r2SCAN predicts that CaCu4Zn2 (I4/mmm) has a unit cell volume of 204.2 Å³, a number of atoms in the cell of 14 and a volume per atom of 14.59 Å³.